Simulation summary

Calculations on FeCo4Pd in #156 with PBEsol+DMFT yield a coefficient of the T-linear term in the electronic heat capacity of 94.62 mJ/(mol K²). Calculations on AgIn2NiBi2 in #22 with PBEsol+DMFT yield a coefficient of the T-linear term in the electronic heat capacity of 8.550 mJ/(mol K²).